Computed values

formula  space group  case  functional  remark  result  measured
orthorhombic VCrRu  No. 38  -  r2SCAN meta-GGA  metallic, and in good metals electrons carry most of the heat  bulk over shear modulus 1.69; longitudinal sound speed 6.27 km/s; transverse sound speed 3.61 km/s; mean sound speed 4.00 km/s; Debye temperature 505 K; minimum lattice thermal conductivity 1.3 W/(m K)  -
cubic cadmium telluride (110)/cubic cadmium sulfide (110) heterostructure  -  -  r²SCAN+rVV10 with HSE06 band edges  -  valence offset (film less substrate) 0.864 eV; conduction offset (film less substrate) 0.0455 eV  the interface of CdTe with CdS: valence band offset = 0.94 eV (in size), conduction band offset = 0.03 eV (CdTe's edge is the higher, approximate, actual solar-cell interface)
veszelyite (Cu₂Zn(PO₄)(OH)₃·2H₂O)  -  -  r2SCAN meta-GGA  -  energy above hull 8 meV/atom; cohesive energy 4.03 eV/atom; density 3.44 g/cm³  -
monoclinic ordered AlP₀.₅Sb₀.₅  No. 8  with the lattice vectors of Ga₂PSb  SCAN+rVV10  -  calculated smallest direct gap 1.039 eV  -
Mg2PdSi2  C2/m  -  r2SCAN meta-GGA  -  formation energy -0.38 eV per atom  -
monoclinic Ba₂Cd₂As₃  No. 12  -  r²SCAN+SOC  The undoped crystal's own electrons and holes change the coefficient by 10 μV/K or more up to 10¹⁹ per cm³ at 600 K and up to 10¹⁹ at 900 K, and the second set's often at heavier doping and lower temperature too. Those values, of which some even have their sign reversed, hang on the gap, and on giving electrons and holes the same relaxation time. r2SCAN usually makes a gap too narrow. HSE06 gives these bands a gap of 0.65 eV  undoped Seebeck coefficient (300 K) -86 μV/K; undoped Seebeck coefficient (600 K) -38 μV/K; undoped Seebeck coefficient (900 K) -25 μV/K  -
cubic TiAuAl(1 1 0)  No. 216  film thickness 10.7 Å  r²SCAN+SOC  doubtful: it includes the strain energy of another functional's geometry  surface energy 1.97 J/m²  -
orthorhombic LaPd₄Zn  No. 65  neutral Zn vacancy defect, supercell of 36 atoms  r²SCAN+SOC  -  density of states within about 0.4 eV of the Fermi level 0.377 states/eV per atom  -
Ba2V0.5As1.5O7  P-1  random alloy  HSE06 hybrid DFT  -  calculated band gap 5.27 eV  -
Ru2Ir  Cmcm  -  r2SCAN meta-GGA  -  unscreened plasma energy of free electrons 7.97 eV; least unscreened plasma energy over polarisations 6.89 eV; lowest plasmon 10.10 eV; sunlight absorbed by an opaque piece 28 %; daylight through a 10 nm film 6 %; width of hyperbolic range 0.00 eV  -
monoclinic CuAuS₄  No. 13  -  r2SCAN meta-GGA  -  shear modulus 30.8 GPa; Young's modulus 77.5 GPa; Poisson ratio 0.26; density 5.65 g/cm³; hydrostatic bulk modulus 46.2 GPa; universal anisotropy index 1.8  -
tetragonal ThRu₄B₄  No. 142  -  r2SCAN meta-GGA  -  unscreened plasma energy of free electrons 1.46 eV; least unscreened plasma energy over polarisations 1.29 eV; lowest plasmon 17.99 eV; sunlight absorbed by an opaque piece 44 %; daylight through a 10 nm film 16 %; width of hyperbolic range 0.00 eV  -
triclinic ordered Mn₂Ga₀.₅Al₀.₅  No. 2  -  r2SCAN meta-GGA  -  magnetic moment 0.00 μB per atom  -
Hf2ZrO3  P-62m  -  r2SCAN meta-GGA  -  formation energy -2.84 eV per atom  -
FeB-type zirconium monogermanide (010) grown on orthorhombic yttrium orthoaluminate (001)  -  -  r²SCAN+rVV10  -  shortest distance across 2.08 Å; interface dipole 0.36 eV  -
InGa3P4  P3m1  -  GFN1-xTB (tight binding)  -  volume 23.2 Å³ per atom  -
cubic lead diselenide (PbSe₂)  No. 205  (1 0 0) surface plane, top layer Se, then Pb  r²SCAN+rVV10  -  surface energy 0.28 J/m²  -
rhombohedral CoRuF₆  No. 148  -  r²SCAN+U  -  shear modulus 23.7 GPa; Young's modulus 58.1 GPa; Poisson ratio 0.23; density 4.56 g/cm³; hydrostatic bulk modulus 32.4 GPa; universal anisotropy index 3.0  -
KBa2AsO5  Immm  -  r2SCAN meta-GGA  -  density 5.362 g/cm³; mean distance to the nearest neighbour 2.160 Å; lattice constant a 3.978 Å; lattice constant b 6.278 Å; lattice constant c 11.62 Å; mean distance from the As site to its 6 nearest neighbours 1.893 Å  -
orthorhombic Zr₃Co₃Zn₂Hg  No. 38  Pm configuration, 50% heteroatomic pairs  r2SCAN meta-GGA  -  volume 16.2 Å³ per atom  -
tetragonal Fe₄RbKSe₄  No. 123  superlattice with 1/1 periodicity  HSE06 hybrid DFT  -  largest spin moment on one atom 3.262 μB  -
monoclinic Ba₂YCu₅S₆  No. 12  free carriers (electrons)  r²SCAN+SOC  The undoped crystal's own electrons and holes change the coefficient by 10 μV/K or more up to 10¹⁸ per cm³ at 900 K, and the second set's often at heavier doping and lower temperature too. Those values hang on the gap, and on giving electrons and holes the same relaxation time. r2SCAN usually makes a gap too narrow. HSE06 gives these bands a gap of 1.83 eV  Seebeck coefficient at 300 K (doping 1e+18 per cm³) -519 μV/K; Seebeck coefficient at 300 K (doping 1e+19 per cm³) -321 μV/K; Seebeck coefficient at 300 K (doping 1e+20 per cm³) -127 μV/K; Seebeck coefficient at 300 K (doping 1e+21 per cm³) -36 μV/K  -
trigonal TmGeO(10-13)  No. 164  -  r2SCAN meta-GGA  -  surface energy 1.16 J/m²  -
cubic Cs₂CuScCl₆  No. 225  -  r²SCAN+rVV10  -  field gradient Vzz (Cs) 0.00 ×10²¹ V/m²; field gradient Vzz (Cu) 0.00 ×10²¹ V/m²; field gradient Vzz (Sc) 0.00 ×10²¹ V/m²; field gradient Vzz (Cl) 8.73 ×10²¹ V/m²; field gradient's asymmetry (Cl) 0.00; quadrupole coupling size (Cl) 17.2 MHz  -